Computed values

At the DFT (r2SCAN) level, B3 C2 Y2 in Cmmm, orthorhombic shows an imaginary dielectric function ε2 (interband only) at 0.5 eV of 17, an imaginary dielectric function ε2 (interband only) at 0.75 eV of 11, an imaginary dielectric function ε2 (interband only) at 1 eV of 8.4, an imaginary dielectric function ε2 (interband only) at 1.25 eV of 7.4, an imaginary dielectric function ε2 (interband only) at 1.5 eV of 8.4 and an imaginary dielectric function ε2 (interband only) at 2 eV of 7.5.
At the DFT (r2SCAN) level, Hf2CuZn16 in R3m shows an imaginary dielectric function ε2 (interband only) at 3 eV of 24 and an imaginary dielectric function ε2 (interband only) at 5 eV of 7.4.
At the DFT (r2SCAN) level, cubic Laves phase GdRh2 shows an imaginary dielectric function ε2 (interband only) at 0.5 eV of 76, an imaginary dielectric function ε2 (interband only) at 0.75 eV of 72, an imaginary dielectric function ε2 (interband only) at 1 eV of 59, an imaginary dielectric function ε2 (interband only) at 1.25 eV of 48, an imaginary dielectric function ε2 (interband only) at 1.5 eV of 47 and an imaginary dielectric function ε2 (interband only) at 2 eV of 25.
According to DFT (r2SCAN), Au8 Mg3 in C2/m, monoclinic has an imaginary dielectric function ε2 (interband only) at 0.5 eV of 82, an imaginary dielectric function ε2 (interband only) at 0.75 eV of 52, an imaginary dielectric function ε2 (interband only) at 1 eV of 35, an imaginary dielectric function ε2 (interband only) at 1.25 eV of 27, an imaginary dielectric function ε2 (interband only) at 1.5 eV of 19 and an imaginary dielectric function ε2 (interband only) at 2 eV of 8.9.
At the DFT (r2SCAN) level, Mg2Cu in Fddd shows an imaginary dielectric function ε2 (interband only) at 0.5 eV of 151, an imaginary dielectric function ε2 (interband only) at 0.75 eV of 91, an imaginary dielectric function ε2 (interband only) at 1 eV of 56, an imaginary dielectric function ε2 (interband only) at 1.25 eV of 52, an imaginary dielectric function ε2 (interband only) at 1.5 eV of 33 and an imaginary dielectric function ε2 (interband only) at 2 eV of 11.
At the DFT (r2SCAN) level, Rh4 Sc2 Y1 Zn1 in R-3m, rhombohedral shows an imaginary dielectric function ε2 (interband only) at 3 eV of 12 and an imaginary dielectric function ε2 (interband only) at 5 eV of 13.
According to DFT (r2SCAN), Al7 Si5 U4 in I4/mmm, tetragonal has an imaginary dielectric function ε2 (interband only) at 3 eV of 17 and an imaginary dielectric function ε2 (interband only) at 5 eV of 10.
At the DFT (r2SCAN) level, Ca1 Ga2 Pd2 in P4/nmm, tetragonal shows an imaginary dielectric function ε2 (interband only) at 0.5 eV of 107, an imaginary dielectric function ε2 (interband only) at 0.75 eV of 57, an imaginary dielectric function ε2 (interband only) at 1 eV of 38, an imaginary dielectric function ε2 (interband only) at 1.25 eV of 28, an imaginary dielectric function ε2 (interband only) at 1.5 eV of 22 and an imaginary dielectric function ε2 (interband only) at 2 eV of 11.
According to DFT (r2SCAN), Ce1 Ir1 Si2 in Cmcm, orthorhombic has an imaginary dielectric function ε2 (interband only) at 3 eV of 10 and an imaginary dielectric function ε2 (interband only) at 5 eV of 10.
At the DFT (r2SCAN) level, Fe6AlGe in P4/mmm shows an imaginary dielectric function ε2 (interband only) at 0.5 eV of 48, an imaginary dielectric function ε2 (interband only) at 0.75 eV of 24, an imaginary dielectric function ε2 (interband only) at 1 eV of 17, an imaginary dielectric function ε2 (interband only) at 1.25 eV of 18, an imaginary dielectric function ε2 (interband only) at 1.5 eV of 19 and an imaginary dielectric function ε2 (interband only) at 2 eV of 18.
At the DFT (r2SCAN) level, CaAu2P4 in Fddd shows an imaginary dielectric function ε2 (interband only) at 3 eV of 10 and an imaginary dielectric function ε2 (interband only) at 5 eV of 12.
According to DFT (r2SCAN), Ag3 F8 Zr1 in Pm-3m, cubic has an imaginary dielectric function ε2 (interband only) at 0.5 eV of 2.5, an imaginary dielectric function ε2 (interband only) at 0.75 eV of 0.58, an imaginary dielectric function ε2 (interband only) at 1 eV of 0.03, an imaginary dielectric function ε2 (interband only) at 1.25 eV of 0.13, an imaginary dielectric function ε2 (interband only) at 1.5 eV of 0.05 and an imaginary dielectric function ε2 (interband only) at 2 eV of 0.00.
At the DFT (r2SCAN) level, B1 Ge2 Ru3 Zr3 in P-62m, hexagonal shows an imaginary dielectric function ε2 (interband only) at 0.5 eV of 17, an imaginary dielectric function ε2 (interband only) at 0.75 eV of 27, an imaginary dielectric function ε2 (interband only) at 1 eV of 18, an imaginary dielectric function ε2 (interband only) at 1.25 eV of 25, an imaginary dielectric function ε2 (interband only) at 1.5 eV of 26 and an imaginary dielectric function ε2 (interband only) at 2 eV of 30.
At the r²SCAN+rVV10 level, Ag3AsSe4 in P-43m shows an imaginary dielectric function ε2 (interband only) at 3 eV of 7.4 and an imaginary dielectric function ε2 (interband only) at 5 eV of 4.9.
According to r²SCAN+rVV10, P1 Sc1 Te1 in Pmmn, orthorhombic has an imaginary dielectric function ε2 (interband only) at 0.5 eV of 9.2, an imaginary dielectric function ε2 (interband only) at 0.75 eV of 7.9, an imaginary dielectric function ε2 (interband only) at 1 eV of 10, an imaginary dielectric function ε2 (interband only) at 1.25 eV of 8.6, an imaginary dielectric function ε2 (interband only) at 1.5 eV of 5.9 and an imaginary dielectric function ε2 (interband only) at 2 eV of 5.2.
According to DFT (r2SCAN), CuFe2Se4 in Fd-3m has an imaginary dielectric function ε2 (interband only) at 0.5 eV of 64, an imaginary dielectric function ε2 (interband only) at 0.75 eV of 38, an imaginary dielectric function ε2 (interband only) at 1 eV of 22, an imaginary dielectric function ε2 (interband only) at 1.25 eV of 15, an imaginary dielectric function ε2 (interband only) at 1.5 eV of 9.4 and an imaginary dielectric function ε2 (interband only) at 2 eV of 11.
At the DFT (r2SCAN) level, Pt3 Zn1 in C2/m, monoclinic shows an imaginary dielectric function ε2 (interband only) at 0.5 eV of 95, an imaginary dielectric function ε2 (interband only) at 0.75 eV of 59, an imaginary dielectric function ε2 (interband only) at 1 eV of 40, an imaginary dielectric function ε2 (interband only) at 1.25 eV of 32, an imaginary dielectric function ε2 (interband only) at 1.5 eV of 27 and an imaginary dielectric function ε2 (interband only) at 2 eV of 19.
According to DFT (r2SCAN), SrPd4BiAs2 in P4/mmm has an imaginary dielectric function ε2 (interband only) at 3 eV of 9.1 and an imaginary dielectric function ε2 (interband only) at 5 eV of 7.1.
At the DFT (r2SCAN) level, Pb4 Th5 in P63/mcm, hexagonal shows an imaginary dielectric function ε2 (interband only) at 3 eV of 15 and an imaginary dielectric function ε2 (interband only) at 5 eV of 11.
According to DFT (r2SCAN), Ca2Ir3Ge4 in Cmce has an imaginary dielectric function ε2 (interband only) at 3 eV of 10 and an imaginary dielectric function ε2 (interband only) at 5 eV of 9.3.
According to DFT (r2SCAN), Ag2 Au1 Sr1 in Cmcm, orthorhombic has an imaginary dielectric function ε2 (interband only) at 3 eV of 4.6 and an imaginary dielectric function ε2 (interband only) at 5 eV of 4.2.
According to r²SCAN+rVV10, C1 Te2 Y3 in C2/c, monoclinic has an imaginary dielectric function ε2 (interband only) at 0.5 eV of 8.7, an imaginary dielectric function ε2 (interband only) at 0.75 eV of 3.1, an imaginary dielectric function ε2 (interband only) at 1 eV of 0.70, an imaginary dielectric function ε2 (interband only) at 1.25 eV of 0.80, an imaginary dielectric function ε2 (interband only) at 1.5 eV of 1.2 and an imaginary dielectric function ε2 (interband only) at 2 eV of 3.6.
According to DFT (r2SCAN), CaAg4Au8 in I4/mmm has an imaginary dielectric function ε2 (interband only) at 3 eV of 6.6 and an imaginary dielectric function ε2 (interband only) at 5 eV of 4.8.
At the DFT (r2SCAN) level, Au1 In1 Sc2 in Fm-3m, cubic shows an imaginary dielectric function ε2 (interband only) at 3 eV of 11 and an imaginary dielectric function ε2 (interband only) at 5 eV of 12.